Computed values

RuCoAl$_{2}$ [I4/mmm]
functional: MACE-MPA-0 (machine-learned potential)
unit cell volume (16 atoms): 202.5 Å³
volume per atom: 12.66 Å³

Y2Pd2Sn [P4/mbm]
functional: r²SCAN
conventional cell volume (Z = 2): 219.1 Å³

C$_{29}$H$_{28}$O$_{4}$ [I-4]
functional: r2SCAN+rVV10
cell volume V (122 atoms): 1208 Å³

ScInS$_{3}$ [Cmc2$_{1}$]
functional: HSE06+D3
unit cell volume: 446.8 Å³
number of formula units Z: 4
volume per atom: 22.34 Å³

Mg5Pd2Au [Pbam]
functional: r²SCAN
unit cell volume: 279.8 Å³
number of atoms in the cell: 16

TaAl [P4/mmm]
functional: revPBE
volume of the unit cell: 33.88 Å³
number of formula units Z: 1

SnGePb$_{4}$ [P3m1]
functional: r²SCAN
unit cell volume: 225.2 Å³
number of formula units Z: 1

Sr$_{2}$AuSb [Fm-3m]
functional: r²SCAN
unit cell volume: 491.1 Å³
number of atoms in the cell: 16
volume per atom: 30.70 Å³

Al$_{3}$P$_{2}$As [Pmn2$_{1}$]
functional: r²SCAN
conventional cell volume (12 atoms): 256.0 Å³

YNi$_{2}$P$_{2}$ [I4/mmm]
functional: r²SCAN
volume of the unit cell: 139.3 Å³
number of atoms in the cell: 10
volume per atom: 13.93 Å³

vanadium tetraphosphide [C2/c]
functional: r²SCAN
unit cell volume (Z = 4): 331.8 Å³
volume per atom: 16.59 Å³

Ti3Nb [Fm-3m]
functional: r²SCAN
unit cell volume: 283.5 Å³
number of atoms in the cell: 16
volume per atom: 17.72 Å³

Rb3Cs3Cd6AsP5 [P31m]
functional: GGA-PBEsol
unit-cell volume: 554.5 Å³
number of formula units Z: 1
volume per atom: 30.80 Å³

BiSbTe$_{3}$ [P2$_{1}$/m]
functional: PBE+D3(BJ)
unit-cell volume: 324.6 Å³
number of formula units Z: 2
volume per atom: 32.46 Å³

Nb$_{6}$PdGa [Pm-3]
functional: PET-OMat-S (machine-learned potential)
volume of the unit cell: 140.5 Å³
number of formula units Z: 1

AcW$_{2}$Si$_{2}$C [P4/mmm]
functional: r²SCAN
volume of the conventional unit cell: 102.1 Å³
number of atoms in the cell: 6
volume per atom: 17.02 Å³